DFT results

According to r2SCAN on a learned potential's paths, Cu vacancy diffusion in stannite copper cadmium tin selenide [I-42m] (path: the easiest) has an energy barrier E_mig for migration confined to the ion's own sites of 1.08 eV.